{"formula": "Li3Al(BO3)2", "sg": "P-1", "case": "at 300 K", "xc": "r²SCAN", "κ_L ∥ a (within one 100 nm grain) [W m-1 K-1]": 5.2, "b-axis lattice thermal conductivity of a single 100 nm grain [W m-1 K-1]": 2.6, "lattice contribution to the thermal conductivity along c within one grain of size 100 nm [W m-1 K-1]": 3.3}
{"formula": "CaAg2HfF8", "sg": "Pmmm, no. 47", "xc": "r²SCAN", "b-axis hole effective mass [m0]": 5.6, "hole eff. mass (a direction) [m0]": 36}
{"formula": "C14H14N4O7", "sg": "P21, no. 4", "xc": "r²SCAN+rVV10", "computed direct gap E_g^dir [eV]": 1.90}
{"formula": "Ca3ZrSi2O9", "sg": "P21/c, no. 14", "xc": "r²SCAN0", "formation energy from the elements [eV/atom]": -3.46}